Calculated properties

hybrid DFT (HSE06) run on TlKS₂ (space group I4/mcm) finished: unit cell volume (Z = 4) = 429.0 Å³
DFT (r2SCAN) run on iodosyl trifluoride (IOF₃) (space group Cm) finished: unit cell volume = 159.9 Å³, number of atoms in the cell = 10
DFT (r2SCAN) run on Ca2Pd2Cd (space group C2/c) finished: unit cell volume (20 atoms) = 453.0 Å³, volume per atom = 22.65 Å³
DFT (r2SCAN) run on Cu₈Mn (space group I4/mmm) finished: unit-cell volume = 213.1 Å³, number of atoms in the cell = 18
PET-OMat-S (machine-learned potential) run on WTaCN (space group P-6) finished: unit cell volume = 137.6 Å³, number of formula units Z = 3, volume per atom = 11.47 Å³
DFT (PBEsol) run on PtLa₂O₄ (space group I4/mmm) finished: unit-cell volume = 207.0 Å³, number of formula units Z = 2
DFT (r2SCAN) run on GdBaCl₅ (space group C2/c) finished: unit cell volume = 732.8 Å³, number of formula units Z = 4
DFT (PBEsol) run on Re3Mn3In2C2 (space group Pmmm) (remark: not the ground state) finished: conventional cell volume (Z = 1) = 130.6 Å³